First-principles data

Crystal & Space group & Method & Result \\
\hline
Mg4Se3Te & Cm & PET-MAD-S 1.6 (machine-learned potential) & unit cell volume 449.6 Å³; number of atoms in the cell 16 \\
MgSnO2 & Imma & PBE+D3(BJ) & unit cell volume (Z = 4) 261.7 Å³ \\
Ag2MgTe2 & P-3m1 & r2SCAN+rVV10 & unit cell volume 124.1 Å³; number of atoms in the cell 5; volume per atom 24.82 Å³ \\
C7H8Cl2O4 & C2 & r2SCAN+rVV10 & unit cell volume (84 atoms) 919.0 Å³ \\
Te2O3F2 & P-1 & HSE06+D3 & unit cell volume 210.1 Å³; number of formula units Z 2 \\
Ti2Si & I4/mcm & PBEsol+SOC & unit cell volume 181.5 Å³; number of atoms in the cell 12; volume per atom 15.13 Å³ \\
InGaN2 & P-4m2 & SevenNet-l3i5+D3(BJ) (machine-learned potential) & unit cell volume 54.17 Å³; number of atoms in the cell 4; volume per atom 13.54 Å³ \\
Gd3Co11B4 & P6/mmm & r2SCAN meta-GGA & unit cell volume 214.6 Å³; number of atoms in the cell 18 \\